First-principles data

Ir$_3$CoW$_2$ in P2$_1$/m, monoclinic, point defect V$_{Co}^{0}$
functional: r2SCAN meta-GGA
change of the net moment by a vacancy: 2.11 μB

NaTbSiS4 in P21/m
functional: r2SCAN shifted to the HSE06 gap
refractive index at long wavelengths: 2.21
electronic permittivity: 4.86
refractive index at 589 nm: 2.29
birefringence at long wavelengths: 0.072
birefringence at 589 nm: 0.086
Abbe number: 20

YCuHfS4 in Imma
functional: HSE06 + spin-orbit coupling
undoped Seebeck coefficient with scattering by density of states (600 K): -636 μV/K
undoped Seebeck coefficient with scattering by density of states (900 K): -473 μV/K

CrCaBa$_2$O$_6$ in Fm$\bar{3}$m, cubic
functional: r2SCAN meta-GGA
remark: without LO-TO splitting
highest zone-center phonon: 761 cm⁻¹